Formula	Space group	System	Functional	Remark	Result
Ti3ReRh2	P4/mmm	-	r²SCAN	-	optical reflectivity R at 450 nm 53 %; optical reflectivity R at 550 nm 57 %; optical reflectivity R at 633 nm 55 %; optical reflectivity R at 650 nm 55 %
La6AgTe8	R-3	-	r2SCAN+rVV10	-	n(Ag 4d) per atom summed over filled states 9.9; silver 4d band centre (filled states only, Fermi level at zero) -5.14 eV; n(La 5d) per atom summed over filled states 2.1; n(La 4f) per atom summed over filled states 0.2; lanthanum 4f band centre (filled states only, Fermi level at zero) -2.53 eV; n(Te 5s) per atom summed over filled states 1.6
tetragonal HgK₂Se₄Sn	I4̄2m, No. 121	4 GPa	PBEsol	-	static relative permittivity 12
trigonal Ni₁₂Si₇Zr₂	P3̄, No. 147	Si-site Cu (6-fold site), substituted fraction x = 1/14	r2SCAN+rVV10	doubtful: the average over energy may be far from the value at the Fermi level itself, and can even change the other way	electronic density of states near the Fermi level (within about 0.4 eV) 0.521 states/eV per atom
rhombohedral Au₃KNa₂PSb	R3m, No. 160	-	r²SCAN	-	volume 25 Å³ per atom
orthorhombic Pd(IO₃)₂ (palladium(II) iodate)	Pbca, No. 61	missing O atom, Wyckoff 8c, x = 0.18, y = -0.01, z = 0.45	r2SCAN+rVV10 with HSE06 band edges	-	FWHM at 300 K of the luminescence from hole capture by a centre of charge -1 0.40 eV
hexagonal Au₆YZn₆	P6/mmm, No. 191	-	r²SCAN	-	L* 87; color coordinate a* 1; b* 6; metric chroma C*_ab 6
trigonal CoGeIrO₆	P3̄1c, No. 163	-	HSE06	-	largest sphere-integrated Co moment magnitude 2.64 μB; largest sphere-integrated Ir moment magnitude 1.10 μB; largest sphere-integrated O moment magnitude 0.17 μB
LiTaPt2	P4/mmm	-	TM	-	volume 14 Å³ per atom
rhombohedral AgBaMg₄Zn₂	R3̄m, No. 166	-	r²SCAN	-	position of the reflectivity dip 690 nm; reflectivity at the dip 65 %
Ba2ZnScSe5	Cmc21	-	r2SCAN+rVV10	-	selenium 4p band centre (filled states only, Fermi level at zero) -1.54 eV
orthorhombic InMg₂Sn₂	Cmmm, No. 65	-	r²SCAN	-	E_f 0.0 eV atom⁻¹
tetragonal AuCl (aurous chloride)	I4₁/amd, No. 141	Cl-site O	r2SCAN+rVV10 with HSE06 band edges	-	zero-phonon line for electron capture in charge state 0 1.24 eV; relaxation energy for electron capture in charge state 0 0.10 eV; emission maximum assuming radiative electron capture by a center of charge 0 1.15 eV; full width at half maximum of the emission band at 300 K for electron capture at charge 0 0.17 eV
Cr4PdAlS8	F-43m	spins up-up-down-down	HSE06	-	calculated band-gap energy 0.0 eV
monoclinic CrPS₃Te	C2/m, No. 12	-	r2SCAN+rVV10	-	mean Cr spin magnetic moment including the spin polarization it induces 3 μB
cubic FeGaNiRh	F4̄3m, No. 216	-	r²SCAN	-	optical reflectivity R at 450 nm 57 %; optical reflectivity R at 550 nm 50 %; optical reflectivity R at 633 nm 50 %; optical reflectivity R at 650 nm 49 %